Simulation summary

| Crystal | Symmetry | Theory | Poisson's ratio (Hill average) | Longitudinal speed of sound in a polycrystal [km/s] | Transverse speed of sound in a polycrystal [km/s] | Elastic Debye temperature [K] |
|---|---|---|---|---|---|---|
| ordered NaTa0.75Nb0.25O3 | Im-3m | GGA-PBEsol | 0.263 | 7.561 | 4.286 | 615.0 |
| Se1 V3 | Pm-3n | GGA-PBEsol | 0.261 | 6.869 | 3.908 | 554.0 |